When C14H10FN3O (P-1) is calculated with r²SCAN+rVV10 shifted to the HSE06 gap, the calculated onset energy in excess of the band gap E_g is 0.03 eV, the direct absorption edge (α = 10 μm⁻¹) is 2.53 eV, the optical absorption coefficient for vertical transitions at a wavelength of 589 nm is 0.00 per μm and the maximum theoretical PV efficiency for a 0.5-micrometer-thick absorber (direct absorption only) is 12.2 %.
We ran SG4 on BaSc4O7 (Pmn21) (on the lattice of BaGa4O7) and found that its strong-absorption onset (α = 10 μm⁻¹) is 4.673 eV, its 589 nm reflectivity is 13.41 %, its real part of the complex refractive index at 589 nm is 2.155, its extinction coefficient at 589 nm is 0.000, its real part of the complex refractive index at 193 nm is 2.530 and its extinction coefficient at 193 nm is 1.359.
When Cu5Y (F-43m) is calculated with r2SCAN meta-GGA, the K_0 is 121 GPa.
We ran r2SCAN meta-GGA on Ti4Gd2O11 (C2/c) and found that its formation energy per atom is -3.51 eV atom⁻¹.
We ran r²SCAN+rVV10 with HSE06 band edges on Pnma Sb2S3(100) on Pm-3m SrTiO3(100), fit 2 and found that its valence band offset of Sb2S3 with respect to SrTiO3 is 1.31 eV and its conduction band offset of Sb2S3 with respect to SrTiO3 is -0.245 eV.
When Pd6YLa (P4/mmm) is calculated with r2SCAN meta-GGA (remark: metallic, and in good metals electrons carry most of the heat), the ratio of bulk to shear moduli (K/G) is 2.43, the P-wave velocity V_P is 4.42 km/s, the transverse speed of sound is 2.28 km/s, the Debye velocity is 2.55 km/s, the Debye characteristic temperature is 291 K and the minimal lattice thermal conductivity (k_min) is 0.73 W/mK.
When Nb7As4 (C2/m) is calculated with r2SCAN meta-GGA, the C11 is 300 GPa, the C12 is 143 GPa, the C13 is 146 GPa, the C22 is 278 GPa, the C23 is 129 GPa and the C33 is 302 GPa.
When conduction-band electrons in AgP15 (P-1) is calculated with HSE06 + spin-orbit coupling, the thermoelectric power (TEP) at 600 K with doping of 1e+18 per cubic centimetre is -642 μV K⁻¹, the thermoelectric power (TEP) at 600 K with doping of 1e+19 per cubic centimetre is -444 μV K⁻¹, the thermoelectric power (TEP) at 600 K with doping of 1e+20 per cubic centimetre is -258 μV K⁻¹ and the thermoelectric power (TEP) at 600 K with doping of 1e+21 per cubic centimetre is -103 μV K⁻¹.